First-principles data

compound; method; remark; result
Bi(0001) on MoN-ended MoN(11−20) (δ-MoN structure); r²SCAN+rVV10; -; "work of separation W_sep 1.18 J m⁻²; interface distance d_int 2.44 angstrom"
P4/mbm Nb3Si2 (110) deposited on C2/m SrBi2O4 (100); r²SCAN+rVV10; this method failed a lab check: work of separation; work of separation W_sep 1.83 J m⁻²
P63/mmc MoS2 (0001) deposited on P63mc ZnO (0001)A; r²SCAN+rVV10; -; "work of separation W_sep 0.63 J m⁻²; minimum interfacial distance 2.60 angstrom; interface dipole -0.29 eV"
R3m NiS (02-21) deposited on Cmce KO (010); r²SCAN+rVV10; this method failed a lab check: work of separation; work of separation W_sep 0.59 J m⁻²
P63/mcm Hf5Ge3(10-10) on P-6m2 TaN(10-11); r²SCAN+rVV10; -; "work of separation W_sep 3.75 J m⁻²; minimum interfacial distance 2.32 angstrom; ΔΦ (Hf5Ge3 relative to TaN) -0.49 eV"
Pm-3m RbCaF3 (110) deposited on Fm-3m CaF2 (110); r²SCAN+rVV10; -; "work of separation W_sep 0.784 J m⁻²; minimum interfacial distance 2.25 angstrom; interface dipole 1.15 eV"
I41/amd Sn (101) deposited on C2/m Nb2Se (001); r²SCAN+rVV10; -; "work of separation W_sep 0.976 J m⁻²; minimum interfacial distance 2.96 angstrom; ΔΦ (Sn relative to Nb2Se) 0.835 eV"
Im-3m Ta (110) deposited on Fm-3m K2O (111); r²SCAN+rVV10; this method failed a lab check: work of separation; work of separation W_sep 0.542 J m⁻²